Computed values

Formula  Space group  Case  Functional  Remark  Result
Ga6AlN7  I-4m2  -  GFN1-xTB (tight binding)  -  shear modulus (Hill average) 54.06 GPa; Young's modulus (Hill average) 136.9 GPa; elastic constant C11 179.8 GPa; elastic constant C12 40.93 GPa; elastic constant C13 72.83 GPa; elastic constant C33 147.2 GPa
ZnAl4As4Te  No. 160  keeping the ZnAl4As4Se lattice  DFT-PBEsol  -  shear modulus (Hill average) 35.73 GPa; Young's modulus (Hill average) 93.44 GPa; elastic constant C11 136.8 GPa; elastic constant C12 56.94 GPa; elastic constant C13 49.23 GPa
WMoRh2  No. 123  -  PET-OMAD-S (machine-learned potential)  -  shear modulus (Hill average) 141.4 GPa; Young's modulus (Hill average) 360.2 GPa; elastic constant C11 537.2 GPa; elastic constant C12 83.94 GPa; elastic constant C13 170.5 GPa; elastic constant C33 462.6 GPa
CaZrCl6  No. 225  -  DFT-PBEsol  -  shear modulus (Hill average) 12.13 GPa; Young's modulus (Hill average) 32.06 GPa; elastic constant C11 76.42 GPa; elastic constant C12 6.60 GPa; elastic constant C44 4.85 GPa
Cr3Mo3Ge2  No. 148  2/2 SL  SevenNet-0 (machine-learned potential)  -  shear modulus (Hill average) 54.36 GPa; Young's modulus (Hill average) 149.7 GPa; Poisson's ratio (Hill average) 0.377; longitudinal speed of sound in a polycrystal 5.569 km/s; transverse speed of sound in a polycrystal 2.479 km/s; elastic Debye temperature 347.0 K
Mg2SeTe  No. 166  -  PET-MAD-S 1.6 (machine-learned potential)  -  shear modulus (Hill average) 37.48 GPa; Young's modulus (Hill average) 91.61 GPa; elastic constant C11 104.1 GPa; elastic constant C12 29.65 GPa; elastic constant C13 29.82 GPa; elastic constant C33 107.9 GPa
BaMg2Bi2  I4/mmm  -  DFT-PBEsol  -  shear modulus (Hill average) 15.29 GPa; Young's modulus (Hill average) 39.92 GPa; elastic constant C11 68.65 GPa; elastic constant C12 15.36 GPa; elastic constant C13 23.25 GPa; elastic constant C33 48.47 GPa
Al4Se3S3  No. 8  -  rVV10  -  shear modulus (Hill average) 19.79 GPa; Young's modulus (Hill average) 51.01 GPa; highest zone-centre vibration of the computed cell 460.4 cm⁻¹; energy of mixing from Al2S3 and Al2Se3 in the Cmc21 structure 15.05 meV/atom; Poisson's ratio (Hill average) 0.288
WRh2Ni  No. 38  -  PET-OMat-S (machine-learned potential)  -  shear modulus (Hill average) 122.9 GPa; Young's modulus (Hill average) 319.8 GPa; highest zone-centre vibration of the computed cell 265.6 cm⁻¹; Poisson's ratio (Hill average) 0.301; longitudinal speed of sound in a polycrystal 5.623 km/s; transverse speed of sound in a polycrystal 3.002 km/s
Ba3Sr3Zn2CdGa3  No. 44  -  PET-OMAD-S (machine-learned potential)  -  shear modulus (Hill average) 16.26 GPa; Young's modulus (Hill average) 40.84 GPa; Poisson's ratio (Hill average) 0.256; longitudinal speed of sound in a polycrystal 3.122 km/s; transverse speed of sound in a polycrystal 1.788 km/s; elastic Debye temperature 188.9 K
Fe3Pd  No. 59  -  EAM (force field)  -  shear modulus (Hill average) 39.68 GPa; Young's modulus (Hill average) 108.8 GPa; Poisson's ratio (Hill average) 0.371; longitudinal speed of sound in a polycrystal 4.628 km/s; transverse speed of sound in a polycrystal 2.098 km/s; elastic Debye temperature 302.5 K
Ca2FeBiO6  No. 12  -  PET-OMat-S (machine-learned potential)  not the ground state  shear modulus (Hill average) 55.73 GPa; Young's modulus (Hill average) 146.0 GPa; Poisson's ratio (Hill average) 0.310; longitudinal speed of sound in a polycrystal 5.998 km/s; transverse speed of sound in a polycrystal 3.147 km/s; elastic Debye temperature 445.5 K
LiRuBi2O6  No. 146  -  SevenNet-l3i5 (machine-learned potential)  not the ground state  shear modulus (Hill average) 30.45 GPa; Young's modulus (Hill average) 75.69 GPa; elastic constant C11 122.3 GPa; elastic constant C12 58.69 GPa; elastic constant C13 15.26 GPa; elastic constant C33 62.30 GPa
CoPd2Ni4  No. 160  -  EAM (force field)  -  shear modulus (Hill average) 57.77 GPa; Young's modulus (Hill average) 154.0 GPa; elastic constant C11 247.6 GPa; elastic constant C12 114.0 GPa; elastic constant C13 97.38 GPa; elastic constant C33 270.1 GPa
Al4NP2As  No. 160  -  DFT-PBEsol  -  shear modulus (Hill average) 37.64 GPa; Young's modulus (Hill average) 99.42 GPa; elastic constant C11 136.5 GPa; elastic constant C12 73.57 GPa; elastic constant C13 54.38 GPa; elastic constant C33 197.6 GPa
stannite Cu2HgSiTe4  No. 121  -  DFT-r2SCAN  -  shear modulus (Hill average) 24.08 GPa; Young's modulus (Hill average) 62.26 GPa; elastic constant C11 74.96 GPa; elastic constant C12 42.70 GPa; elastic constant C13 39.61 GPa; elastic constant C33 61.20 GPa
NaSnAs  P3m1  -  DFT (LDA)  -  shear modulus (Hill average) 17.34 GPa; Young's modulus (Hill average) 43.92 GPa; elastic constant C11 76.05 GPa; elastic constant C12 22.30 GPa; elastic constant C13 15.69 GPa
ZrSi5N8  F-43m  -  SevenNet-0+D3(BJ) (machine-learned potential)  -  shear modulus (Hill average) 87.85 GPa; Young's modulus (Hill average) 240.6 GPa; elastic constant C11 384.9 GPa; elastic constant C12 268.8 GPa; elastic constant C44 116.0 GPa; Poisson's ratio (Hill average) 0.370
BeZnS2  No. 8  -  PET-OMAD-S (machine-learned potential)  -  shear modulus (Hill average) 46.20 GPa; Young's modulus (Hill average) 117.1 GPa; Poisson's ratio (Hill average) 0.267; longitudinal speed of sound in a polycrystal 6.461 km/s; transverse speed of sound in a polycrystal 3.644 km/s; elastic Debye temperature 473.8 K
Hg3Zn3S2Se4  No. 156  -  DFT-r2SCAN  -  shear modulus (Hill average) 19.30 GPa; Young's modulus (Hill average) 52.16 GPa; elastic constant C11 82.43 GPa; elastic constant C12 45.17 GPa; elastic constant C13 40.63 GPa
rutile tungsten dioxide  No. 136  -  PET-MAD-S 1.6 (machine-learned potential)  -  shear modulus (Hill average) 152.4 GPa; Young's modulus (Hill average) 386.0 GPa; elastic constant C11 420.8 GPa; elastic constant C12 325.0 GPa; elastic constant C13 126.9 GPa; elastic constant C33 493.7 GPa
Be2CdHgSe4  I-4  -  PET-OMat-S+D3(BJ) (machine-learned potential)  -  shear modulus (Hill average) 28.99 GPa; Young's modulus (Hill average) 75.34 GPa; elastic constant C11 93.83 GPa; elastic constant C12 52.57 GPa; elastic constant C13 49.28 GPa; elastic constant C33 76.86 GPa
Ba4Zn  No. 139  -  PET-OMAD-S (machine-learned potential)  -  shear modulus (Hill average) 8.56 GPa; Young's modulus (Hill average) 20.01 GPa; elastic constant C11 26.79 GPa; elastic constant C12 1.22 GPa; elastic constant C13 4.90 GPa; elastic constant C33 16.08 GPa
KNaSr2Cl6  No. 146  -  PET-OMAD-S (machine-learned potential)  -  shear modulus (Hill average) 7.26 GPa; Young's modulus (Hill average) 19.59 GPa; elastic constant C11 32.67 GPa; elastic constant C12 19.05 GPa; elastic constant C13 17.25 GPa; elastic constant C33 24.29 GPa